europium hydride chloride (EuHCl) [No. 129]
functional: r²SCAN
formation energy from the elements: -1.8 eV per atom